Computed values

crystal	space group	theory	result
triclinic lead iron fluoride (Pb7Fe7F34)	P-1	r²SCAN+U	average volume of lead atoms by Bader partitioning 20.8 Å^3; average volume of iron atoms by Bader partitioning 7.6 Å^3; average volume of fluorine atoms by Bader partitioning 14.1 Å^3
BaMg2	P63/mmc	r2SCAN meta-GGA	average volume of barium atoms by Bader partitioning 34.3 Å^3; average volume of magnesium atoms by Bader partitioning 33.7 Å^3
orthorhombic lanthanum gold silicide (La2Au2Si3)	Cmcm	r2SCAN meta-GGA	average volume of lanthanum atoms by Bader partitioning 21.7 Å^3; average volume of gold atoms by Bader partitioning 22.9 Å^3; average volume of silicon atoms by Bader partitioning 19.8 Å^3
monoclinic Bi3Te2Se2	C2/m	r²SCAN+rVV10	average volume of bismuth atoms by Bader partitioning 26.8 Å^3; average volume of tellurium atoms by Bader partitioning 42.3 Å^3; average volume of selenium atoms by Bader partitioning 32.3 Å^3
orthorhombic TaFe5 intermetallic	Cmmm	r2SCAN meta-GGA	average volume of tantalum atoms by Bader partitioning 13.9 Å^3; average volume of iron atoms by Bader partitioning 12.3 Å^3
tetragonal calcium manganese iridium silicide (Ca2MnIr3Si4)	P-4m2	r2SCAN meta-GGA	average volume of calcium atoms by Bader partitioning 12.5 Å^3; average volume of manganese atoms by Bader partitioning 12.8 Å^3; average volume of iridium atoms by Bader partitioning 26.0 Å^3; average volume of silicon atoms by Bader partitioning 13.0 Å^3
tetragonal Sc2Zr2SbAs	I4mm	r2SCAN meta-GGA	average volume of scandium atoms by Bader partitioning 12.8 Å^3; average volume of zirconium atoms by Bader partitioning 18.9 Å^3; average volume of antimony atoms by Bader partitioning 35.2 Å^3; average volume of arsenic atoms by Bader partitioning 30.2 Å^3
hexagonal yttrium gallium aluminum germanide (Y3Ga3AlGe2)	P-62m	r2SCAN meta-GGA	average volume of yttrium atoms by Bader partitioning 16.4 Å^3; average volume of gallium atoms by Bader partitioning 21.9 Å^3; average volume of aluminum atoms by Bader partitioning 14.6 Å^3; average volume of germanium atoms by Bader partitioning 26.5 Å^3
rhombohedral YAg(SeO4)2	R-3	r2SCAN meta-GGA	average volume of silver atoms by Bader partitioning 20.3 Å^3; average volume of yttrium atoms by Bader partitioning 12.7 Å^3; average volume of selenium atoms by Bader partitioning 8.0 Å^3; average volume of oxygen atoms by Bader partitioning 14.8 Å^3
orthorhombic sodium ytterbium tantalum oxide (NaYb2TaO6)	Pmn2_1	r2SCAN meta-GGA	average volume of sodium atoms by Bader partitioning 8.7 Å^3; average volume of ytterbium atoms by Bader partitioning 12.7 Å^3; average volume of tantalum atoms by Bader partitioning 9.0 Å^3; average volume of oxygen atoms by Bader partitioning 15.3 Å^3
monoclinic tantalum nickel telluride (Ta2NiTe6)	C2/m	r²SCAN+rVV10	average volume of nickel atoms by Bader partitioning 15.4 Å^3; average volume of tantalum atoms by Bader partitioning 15.4 Å^3; average volume of tellurium atoms by Bader partitioning 33.0 Å^3
tetragonal La5ZnGa2 intermetallic	I4/mcm	r2SCAN meta-GGA	average volume of lanthanum atoms by Bader partitioning 29.2 Å^3; average volume of zinc atoms by Bader partitioning 33.5 Å^3; average volume of gallium atoms by Bader partitioning 30.0 Å^3